compound & space group & theory & result \\
\hline
Ag₂Au₆Ge & Cmmm & PBEsol & conventional cell volume 312.2 Å³; number of atoms in the cell 18 \\
Sn2Si3C4Ge & Cm & SevenNet-l3i5 (machine-learned potential) & conventional cell volume 292.9 Å³; number of atoms in the cell 20 \\
SnGeO₄ & Cmmm & optB88-vdW & conventional cell volume (12 atoms) 132.5 Å³ \\
Sn5Te4 & P-43m & r2SCAN+rVV10 & conventional cell volume 303.5 Å³; number of atoms in the cell 9 \\
GaZn₃Pd₄La₂ & P4̄m2 & r2SCAN & conventional cell volume 193.6 Å³; number of formula units Z 1 \\
Pt₂Ge & P6₃/mmc & PW91 & conventional cell volume 96.19 Å³; number of formula units Z 2 \\
PbHfMg₂ & P4/mmm & PBEsol & conventional cell volume 85.51 Å³; number of formula units Z 1 \\
Al₃Ga₃P₅As & Pmm2 & PET-MAD-S 1.6 (machine-learned potential) & conventional cell volume 249.4 Å³; number of atoms in the cell 12 \\
InNi₅Co₂ & I4/mmm & r2SCAN & conventional cell volume 186.7 Å³; number of atoms in the cell 16 \\
In₂MgSeSTe₂ & P1 & MACE-MPA-0 (machine-learned potential) & conventional cell volume (Z = 1) 229.0 Å³ \\
Al₂Ag₃NiTi₆ & I4mm & EAM (force field) & conventional cell volume 410.4 Å³; number of atoms in the cell 24 \\
CrB₂ & P6₃/mmc & LDA & conventional cell volume 89.91 Å³; number of formula units Z 4 \\